[r2SCAN+U+rVV10] FeHfBr6 [C2/c]: electric field gradient (EFG) Vzz at iron nuclei = 20.0 ×10²¹ V/m², iron electric field gradient (EFG) asymmetry parameter = 0.09, electric field gradient (EFG) Vzz at hafnium nuclei = 1.62 ×10²¹ V/m², hafnium electric field gradient (EFG) asymmetry parameter = 0.50, absolute value of eQV_zz/h at the hafnium nucleus = 132 MHz, Hf NQR frequency ν_NQR (highest line) = 27.5 MHz
[r²SCAN] Cd1 Hg2 Ti1 [P4/mmm, tetragonal]: absolute local spin moment on Ti including SOC = 1.28 Bohr magnetons, total spin mag. moment incl. SO coupling = 1.55 μB per formula unit
[GW (G₀W₀@r2SCAN)] tetragonal CaTiO3 [I4/mcm, tetragonal]: calculated lowest direct bandgap = 4.13 eV, QP renormalization factor Z_VBM = 0.74, quasiparticle weight at the conduction band minimum = 0.75 [lab value: CaTiO3 (orthorhombic perovskite, Pnma): smallest direct gap = 3.5 eV (Gamma-Gamma, approximate)]
[HSE06 + spin-orbit coupling] Ag3 F3 O3 W1 [R3, rhombohedral], conduction electrons: thermoelectric power (TEP) at 900 K with doping of 1e+18 per cubic centimetre = -595 uV/K, thermoelectric power (TEP) at 900 K with doping of 1e+19 per cubic centimetre = -398 uV/K, thermoelectric power (TEP) at 900 K with doping of 1e+20 per cubic centimetre = -209 uV/K, thermoelectric power (TEP) at 900 K with doping of 1e+21 per cubic centimetre = -71 uV/K